Calculated properties

According to r2SCAN+rVV10, K3CdO (space group Cm) has an energy above the hull (EAH) of 91 meV/atom, a cohesive energy of 2.05 eV per atom, a DOS at EF of 0.28 per eV per atom, a bare linear specific-heat coefficient γb of 3.25 mJ/(mol K²) and a density ρ of 2.51 g/cm3.
At the r2SCAN level, Rh3Zn (space group Cmmm) shows an energy above the hull (EAH) of 57 meV/atom, a cohesive energy of 4.61 eV per atom, a DOS at EF of 0.84 per eV per atom, a bare linear specific-heat coefficient γb of 7.92 mJ/(mol K²) and a density ρ of 11.39 g/cm3.
According to r2SCAN+rVV10, RhIn6Bi2 (space group P-62m) has an energy above the hull (EAH) of 77 meV/atom, a cohesive energy of 3.09 eV per atom, a DOS at EF of 0.40 per eV per atom, a bare linear specific-heat coefficient γb of 8.55 mJ/(mol K²), a density ρ of 8.75 g/cm3 and an E_form (SOC) of -0.109 eV per atom.
At the r2SCAN level, Li2BaZn2Si2 (space group R-3m) shows an energy above the hull (EAH) of 0.0 meV/atom, a cohesive energy of 2.89 eV per atom, a DOS at EF of 0.27 per eV per atom, a bare linear specific-heat coefficient γb of 4.41 mJ/(mol K²) and a density ρ of 4.00 g/cm3.
According to r2SCAN, CaMg2Ag4Zn (space group R-3m) has an energy above the hull (EAH) of 88 meV/atom, a cohesive energy of 2.45 eV per atom, a DOS at EF of 0.33 per eV per atom, a bare linear specific-heat coefficient γb of 6.32 mJ/(mol K²) and a density ρ of 6.12 g/cm3.
At the r2SCAN level, LaPd8P2 (space group C2/m) shows an energy above the hull (EAH) of 0.0 meV/atom, a cohesive energy of 4.65 eV per atom, a DOS at EF of 0.38 per eV per atom, a bare linear specific-heat coefficient γb of 9.8 mJ/(mol K²) and a density ρ of 9.77 g/cm3.
According to r2SCAN, Ca2IrGa7 (space group P-4m2) has an energy above the hull (EAH) of 94 meV/atom, a cohesive energy of 3.58 eV per atom, a DOS at EF of 0.35 per eV per atom, a bare linear specific-heat coefficient γb of 8.3 mJ/(mol K²), a density ρ of 6.69 g/cm3 and an E_form (SOC) of -0.457 eV per atom.
According to r2SCAN, Ti3V2Mo3 (space group Immm) has an energy above the hull (EAH) of 60 meV/atom, a cohesive energy of 5.08 eV per atom, a DOS at EF of 1.31 per eV per atom, a bare linear specific-heat coefficient γb of 24.72 mJ/(mol K²) and a density ρ of 7.24 g/cm3.
According to r2SCAN, Sr2Pd2Al (space group Fdd2) has an energy above the hull (EAH) of 0.0 meV/atom, a cohesive energy of 3.76 eV per atom, a DOS at EF of 0.54 per eV per atom, a bare linear specific-heat coefficient γb of 6.30 mJ/(mol K²) and a density ρ of 5.59 g/cm3.
At the r2SCAN level, LaCu2Zn2 (space group I4/mmm) shows an energy above the hull (EAH) of 51 meV/atom, a cohesive energy of 3.17 eV per atom, a DOS at EF of 0.64 per eV per atom, a bare linear specific-heat coefficient γb of 7.50 mJ/(mol K²) and a density ρ of 7.26 g/cm3.
At the r2SCAN level, BaMg2Sn2 (space group P4/nmm) shows an energy above the hull (EAH) of 0.0 meV/atom, a cohesive energy of 2.97 eV per atom, a DOS at EF of 0.17 per eV per atom, a bare linear specific-heat coefficient γb of 2.00 mJ/(mol K²), a density ρ of 4.78 g/cm3 and an E_form (SOC) of -0.581 eV per atom.
At the r2SCAN level, ZrPdGa5 (space group P4/mmm) shows an energy above the hull (EAH) of 47 meV/atom, a cohesive energy of 3.87 eV per atom, a DOS at EF of 0.35 per eV per atom, a bare linear specific-heat coefficient γb of 5.88 mJ/(mol K²) and a density ρ of 7.50 g/cm3.